First-principles data

| Formula | Space group | Case | Method | Remark | Result |
|---|---|---|---|---|---|
| orthorhombic W2MoGeSi5 | #42 | interstitial hydrogen (H_i) | r2SCAN meta-GGA | in a cell of 27 atoms | H binding energy (one added atom) -1.42 eV; volume occupied by a single inserted H atom 3.1 Å3 |
| tetragonal TiGaAl2 | #123 | - | r2SCAN meta-GGA | - | Ti-site V_zz -1.24 ×10²¹ V/m²; Ti quadrupolar asymmetry parameter η_Q 0.00; unsigned quadrupole coupling constant (QCC) of Ti 7.41 MHz; frequency of the uppermost Ti NQR line 1.59 MHz; Ga-site V_zz 4.91 ×10²¹ V/m²; Ga quadrupolar asymmetry parameter η_Q 0.00 |
| GeI2/BiTeI vdW heterojunction | - | - | HSE06 with r2SCAN's spin-orbit shift | - | computed energy gap of BiTeI 1.17 eV; computed energy gap of GeI2 2.66 eV |
| BeGeN2 | Pna21 | Ge vacancy, in equilibrium with the phases into which the crystal would decompose | r2SCAN with HSE06 band edges | further charges may be stable | charge-state -2 formation energy (E_F at the VB maximum) 11.69 eV; charge-state -3 formation energy (E_F at the VB maximum) 14.57 eV; charge-state -4 formation energy (E_F at the VB maximum) 18.28 eV |